TaFeIrPt in No. 47 by DFT (r2SCAN) -> energy above hull 42 meV/atom, cohesive energy 6.89 eV/atom, states at Fermi level 0.33 per eV per atom, unenhanced Sommerfeld coefficient 3.16 mJ/(mol K²), density 17.79 g/cm³, formation energy with spin-orbit coupling -0.537 eV/atom